Computed values

Task: estimate the r²SCAN+rVV10 result for triclinic C11H18INO (P-1).
Answer: cell volume 583.0 Å³ and number of atoms in the cell 64

Task: estimate the r²SCAN+rVV10 result for AgGaSnSe4 (I-4).
Answer: cell volume (14 atoms) 373.9 Å³

Task: estimate the optB86b-vdW result for trigonal Al3 Ir1 Ti1 (P3m1).
Answer: cell volume 84.70 Å³ and number of atoms in the cell 5

Task: estimate the r²SCAN result for tetragonal In1 Mg1 Pt1 (I4mm).
Answer: cell volume 107.3 Å³ and number of formula units Z 2

Task: estimate the r²SCAN+rVV10 result for Li2CoH2 (I4/mmm).
Answer: cell volume (10 atoms) 82.20 Å³ and volume per atom 8.220 Å³

Task: estimate the PBEsol result for cubic Cd1 H6 Sr2 (Fm-3m).
Answer: cell volume 447.0 Å³ and number of atoms in the cell 36

Task: estimate the r²SCAN+rVV10 result for hexagonal Ag1 K1 Se1 (P63/mmc).
Answer: cell volume (6 atoms) 158.6 Å³

Task: estimate the PBEsol result for SnO2 (I4/m).
Answer: cell volume 364.8 Å³ and number of formula units Z 8

Task: estimate the MS1 result for MgZrSe2 (P63/mmc).
Answer: cell volume (8 atoms) 162.4 Å³ and volume per atom 20.29 Å³

Q: What does PBEsol give for rhombohedral Ga1 Ni1 Rh2 Sc4 (R-3m)?
A: The cell volume (hexagonal axes) is 396.8 Å³ and the number of atoms in the cell is 24.

Q: What does PBEsol give for monoclinic As2 Mg1 Pb1 Sn1 (Cm)?
A: The cell volume is 248.1 Å³ and the number of atoms in the cell is 10.

Task: estimate the r²SCAN+U result for monoclinic Co1 Cu2 O5 Si1 (C2/c).
Answer: cell volume 385.6 Å³ and number of atoms in the cell 36

Task: estimate the LDA result for Cd3SSe2 (Imm2).
Answer: cell volume (Z = 2) 317.3 Å³ and volume per atom 26.44 Å³

Task: estimate the LDA result for YCoGa5 (P4/mmm).
Answer: cell volume (Z = 1) 113.1 Å³

Task: estimate the r²SCAN result for double perovskite Ba2ErSbO6.
Answer: cell volume (Z = 4) 592.0 Å³ and volume per atom 14.80 Å³

Q: What does PET-OMAD-S (machine-learned potential) give for Zn2STe (R3m)?
A: The cell volume (hexagonal axes) is 281.8 Å³ and the number of formula units Z is 3.